Ag15Ca2Sr2 [R-3m] by r2SCAN meta-GGA → reflectance at a wavelength of 450 nm 65 %, reflectance at a wavelength of 550 nm 77 %, reflectance at a wavelength of 633 nm 81 %, reflectance at a wavelength of 650 nm 81 %
La6Se5 [C2/m] by r²SCAN+rVV10 → reflectance at a wavelength of 450 nm 26 %, reflectance at a wavelength of 550 nm 33 %, reflectance at a wavelength of 633 nm 44 %, reflectance at a wavelength of 650 nm 48 %